Sn$_2$S$_3$Se (Pm) was studied in PBE+D3(BJ), where its unit cell volume equals 139.9 Å³ and its number of formula units Z equals 1. Within r²SCAN+U, MgFeO$_2$ (I4$_1$/amd) is found to have a unit cell volume (32 atoms) of 315.5 Å³ and a volume per atom of 9.860 Å³.